As measured, MgV2O4 (spinel, Fd-3m) has a density of 4.246 g/cm³ (X-ray density). We ran r2SCAN+U on triclinic MgV2O4 (P1) and found that its energy above hull is 52 meV/atom and its density is 4.24 g/cm³.
We ran r2SCAN+rVV10 on monoclinic CuAl(001) on a tetragonal AgGaS2(101) substrate (remark: this method failed a lab check: work of separation) and found that its work of separation is 1.53 J/m².
We ran DFT-r2SCAN on monoclinic Cu2AuAl2 (C2/m) and found that its theoretical band gap with spin-orbit coupling is 0.00 eV.
When monoclinic CuAsP (P2_1/c) is calculated with r2SCAN shifted to the HSE06 gap, the theoretical onset above band gap is 0.25 eV, the onset of direct absorption at 10 per μm is 1.97 eV, the direct absorption at 589 nm is 13 per μm and the efficiency of an ideal solar cell 0.5 μm thick by direct absorption is 26.1 %.